First-principles data

La₂Ni₃PdSn₄ (P4̄m2, tetragonal)
functional: r2SCAN
mean Bader atomic volume of lanthanum: 22.6 Å^3
mean Bader atomic volume of nickel: 17.0 Å^3
mean Bader atomic volume of palladium: 21.1 Å^3
mean Bader atomic volume of tin: 22.9 Å^3

HgAl₂S₄ (Fd3̄m, cubic), at a temperature of 600 K
functional: r2SCAN
wavenumber below which vibrational modes carry 50% of the heat current: 61 cm^-1
wavenumber below which vibrational modes carry 90% of the heat current: 233 cm^-1

AgMgF₃ (Pnma, orthorhombic)
functional: r2SCAN
frequency of the strongest IR mode: 286 cm^-1
integrated molar absorption coefficient of the strongest IR band: 203 km/mol
total IR intensity: 1198 km/mol
highest longitudinal-optic (LO) polar mode frequency: 565 cm^-1

BiCuSe₂ (Pnma, orthorhombic), p-type carriers
functional: r²SCAN + spin-orbit coupling
remark: The undoped crystal's own electrons and holes change the coefficient by 10 μV/K or more up to 10¹⁹ per cm³ at 600 K and up to 10²⁰ at 900 K, and the second set's often at heavier doping and lower temperature too. Those values, of which some even have their sign reversed, hang on the gap, and on giving electrons and holes the same relaxation time. r2SCAN usually makes a gap too narrow
absolute Seebeck coefficient S(T = 900 K) at doping level N = 1e+18 cm⁻³: -134 uV/K
absolute Seebeck coefficient S(T = 900 K) at doping level N = 1e+19 cm⁻³: -100 uV/K
absolute Seebeck coefficient S(T = 900 K) at doping level N = 1e+20 cm⁻³: 172 uV/K
absolute Seebeck coefficient S(T = 900 K) at doping level N = 1e+21 cm⁻³: 171 uV/K

MnC₄N₆ (manganese dicyanamide) (P4₂/mnm, tetragonal)
functional: r2SCAN
rate of change of the band gap with pressure: -212 meV/GPa
calculated volumetric deformation potential of the energy gap: 3.72 eV
calculated derivative of the smallest direct gap with respect to ln V: 2.73 eV
slope of ln(magnetic moment) vs. ln(volume): 0.03
inverse volume compressibility: 17.5 GPa

Co(OH)₂ (cobalt hydroxide) (C2/m, monoclinic), (110)-oriented surface, OH termination above Co
functional: r²SCAN+U+rVV10
surface energy per unit area: 0.68 J/m^2

La3AgSnS7 (P63), neutral S vacancy, site 2b at 1/3 2/3 0.25, S-rich
functional: r2SCAN
energy of formation: 1.58 eV

Ba₆NiPdAu₂ (R3, rhombohedral)
functional: r2SCAN
absolute value of the nuclear quadrupole coupling constant of palladium: 2.94 MHz
highest pure quadrupole resonance frequency of palladium: 0.881 MHz